Calculated properties

MACE-MPA-0 (machine-learned potential) gives Ti₅Pb₄ (#139) a volume of the unit cell of 365.4 Å³ and a number of atoms in the cell of 18.
GGA-PBEsol gives BeCdSnO₄ (#112) a volume of the unit cell of 187.6 Å³ and a number of formula units Z of 2.
r²SCAN gives KV₂O₄(IO₃)₃ (#46) a volume of the unit cell of 1147 Å³ and a number of formula units Z of 4.
MACE-MPA-0 (machine-learned potential) gives galena (PbS) (#225) a volume of the unit cell of 218.1 Å³ and a number of formula units Z of 4.
BEEF-vdW predicts that fluorite-type PtSn₂ has a volume of the unit cell (12 atoms) of 287.5 Å³ and a volume per atom of 23.96 Å³.
r²SCAN predicts that Co₃NiSi₈ (#139) has a volume of the unit cell of 301.7 Å³ and a number of atoms in the cell of 24.
PBE+D3(BJ) gives Bi₄InGaSb₂Te₁₂ (#6) a volume of the unit cell (20 atoms) of 633.0 Å³.
GGA-PBE predicts that UPTe (#139) has a volume of the unit cell of 283.3 Å³, a number of formula units Z of 4 and a volume per atom of 23.61 Å³.
r²SCAN+U predicts that Mn(HF₂)₂ (#70) has a volume of the unit cell of 520.2 Å³ and a number of atoms in the cell of 56.
r²SCAN+rVV10 gives La₂FeS₄ (#11) a volume of the unit cell (Z = 4) of 638.7 Å³.
r²SCAN+D4 predicts that C6H8S3 (C2) has a volume of the unit cell of 408.3 Å³, a number of atoms in the cell of 34 and a volume per atom of 12.01 Å³.
r²SCAN gives VMnFeAl (#216) a volume of the unit cell (16 atoms) of 213.3 Å³.
r²SCAN predicts that Ag₂Zn₄Al₃ (#156) has a volume of the unit cell of 142.5 Å³ and a number of formula units Z of 1.
MACE-MPA-0+D3(BJ) (machine-learned potential) predicts that Pb₂AuI₇ (#2) has a volume of the unit cell (10 atoms) of 389.1 Å³ and a volume per atom of 38.91 Å³.
r²SCAN predicts that Ga2AsSb (C2/m) has a volume of the unit cell (8 atoms) of 169.9 Å³.
r²SCAN+rVV10 predicts that Mo₁₂NiSi₃ (#47) has a volume of the unit cell (16 atoms) of 230.7 Å³.
r²SCAN predicts that Li₆Pt₂O₇ (#2) has a volume of the unit cell of 144.9 Å³ and a number of atoms in the cell of 15.
r²SCAN gives InSb2Se4Cl (C2/m) a volume of the unit cell (32 atoms) of 903.7 Å³ and a volume per atom of 28.24 Å³.
DFT-LDA gives InAlPSb (#25) a volume of the unit cell of 105.3 Å³ and a number of atoms in the cell of 4.
GGA-PBE gives Rb₂NaRhCl₆ (#225) a volume of the unit cell (Z = 4) of 1089 Å³.
PET-MAD-S 1.6 (machine-learned potential) gives ZrTaAg₈ (#12) a volume of the unit cell (Z = 2) of 353.8 Å³.
optB88-vdW predicts that Ti3Zn2Ga (P4/mmm) has a volume of the unit cell (Z = 1) of 92.47 Å³.
GGA-PBEsol predicts that Na₃AuI₂ (#139) has a volume of the unit cell of 368.2 Å³, a number of atoms in the cell of 12 and a volume per atom of 30.69 Å³.
r²SCAN gives ZrPt₆Sn (#225) a volume of the unit cell of 521.6 Å³ and a number of formula units Z of 4.
r²SCAN+D3(BJ) gives Ru2ZrGe (P4/mmm) a volume of the unit cell (4 atoms) of 60.08 Å³ and a volume per atom of 15.02 Å³.
rev-vdW-DF2 predicts that PbSn3O4 (Cm) has a volume of the unit cell (16 atoms) of 290.7 Å³ and a volume per atom of 18.17 Å³.
SevenNet-l3i5 (machine-learned potential) predicts that cubic CaZrF₆ has a volume of the unit cell of 640.8 Å³ and a number of formula units Z of 4.
GGA-PBEsol predicts that ZrCu₂Si₂ (#139) has a volume of the unit cell (Z = 2) of 140.4 Å³.
BEEF-vdW predicts that LiBO₂ (#122) has a volume of the unit cell of 117.4 Å³, a number of atoms in the cell of 16 and a volume per atom of 7.340 Å³.
LAK predicts that YAu₃ (#59) has a volume of the unit cell of 173.0 Å³, a number of atoms in the cell of 8 and a volume per atom of 21.62 Å³.
MACE-MPA-0 (machine-learned potential) gives B2 CoHf a volume of the unit cell of 31.20 Å³, a number of atoms in the cell of 2 and a volume per atom of 15.60 Å³.
AM05 predicts that Hf₄BN₃ (#221) has a volume of the unit cell (8 atoms) of 94.23 Å³.